First-principles data

[DFT-PBEsol] RbGaGe in P63/mmc, no. 194: volume per atom = 29.3 A^3/atom
[DFT-r2SCAN] AcZr2F11 in Ibam, no. 72: volume per atom = 16.5 A^3/atom